monoclinic cesium carbonate (Cs2CO3) [#14] was studied in DFT-r2SCAN, where its rms displacement at 298 K (O, a) equals 0.204 Å, its rms displacement at 298 K (O, b) equals 0.170 Å and its rms displacement at 298 K (O, c) equals 0.242 Å.